Crystal; Space group; Method; Result
trigonal TiV3In2B2 (titanium vanadium indium boride); P3m1; hybrid DFT (HSE06); "cell volume 114.3 Å³; number of atoms in the cell 8; volume per atom 14.28 Å³"
orthorhombic MoRh2 intermetallic; Immm; DFT-PBEsol; "cell volume 84.16 Å³; number of atoms in the cell 6"
hexagonal ZnAu2Al intermetallic; P6_3/mmc; r²SCAN+SOC; cell volume (8 atoms) 135.7 Å³
orthorhombic AgHCl3; Pnma; DFT-PBEsol; "cell volume 421.4 Å³; number of atoms in the cell 20"
orthorhombic NaAlSTe; I2_12_12_1; DFT-PBEsol; "cell volume 427.2 Å³; number of formula units Z 4"
triclinic RbNi2O3 (rubidium nickel oxide); P-1; PBE+U; cell volume (Z = 2) 200.5 Å³
BaRuTeO6; P312; DFT (r2SCAN); cell volume (9 atoms) 138.7 Å³
cubic ZrTiMoPd intermetallic; F-43m; PET-MAD-S 1.6 (machine-learned potential); "cell volume 271.2 Å³; number of formula units Z 4; volume per atom 16.95 Å³"
Zn3PAs; Pmm2; DFT-PBEsol; cell volume (Z = 1) 93.29 Å³
triclinic In2AlGaSe4 (indium aluminum gallium selenide); P1; PET-MAD-S 1.6 (machine-learned potential); "cell volume 222.7 Å³; number of formula units Z 1"
LaRhAs; I41md; DFT (r2SCAN); cell volume (Z = 4) 264.2 Å³
hexagonal sodium hydride; P6_3/mmc; DFT (r2SCAN); "cell volume (4 atoms) 55.84 Å³; volume per atom 13.96 Å³"
tetragonal ordered Ga0.5Al0.5P; P-4m2; GFN1-xTB (tight binding); cell volume (4 atoms) 87.67 Å³
tetragonal K2NaO(NO2); I4cm; DFT (r2SCAN); cell volume (Z = 4) 485.8 Å³
orthorhombic NbTiO4 (niobium titanium oxide); Cmmm; DFT (r2SCAN); "cell volume (12 atoms) 133.3 Å³; volume per atom 11.11 Å³"
trigonal HfV2Co intermetallic; P3m1; DFT (r2SCAN); cell volume (Z = 3) 174.6 Å³
BaSrSn2Se6; Imm2; MACE-MPA-0 (machine-learned potential); "cell volume (20 atoms) 594.8 Å³; volume per atom 29.74 Å³"
orthorhombic CaZn2NSb; Pmmm; DFT-PBEsol; "cell volume (Z = 1) 86.97 Å³; volume per atom 17.39 Å³"
NbWSiC3; P3m1; DFT (LDA); "cell volume (Z = 1) 71.89 Å³; volume per atom 11.98 Å³"
Nb2RhTe4; C2/m; DFT (r2SCAN); cell volume (14 atoms) 326.6 Å³
BaNbP2; R-3m; rev-vdW-DF2; "cell volume (hexagonal axes) 273.8 Å³; number of formula units Z 3"
cubic TiIr5 intermetallic; F-43m; DFT (r2SCAN); "cell volume 371.0 Å³; number of atoms in the cell 24; volume per atom 15.46 Å³"
monoclinic stannic sulfide; C2/m; r²SCAN+D3(BJ); cell volume (18 atoms) 413.6 Å³
tetragonal Ni3Cu4Zn intermetallic; P4/mmm; DFT (r2SCAN); cell volume (8 atoms) 89.44 Å³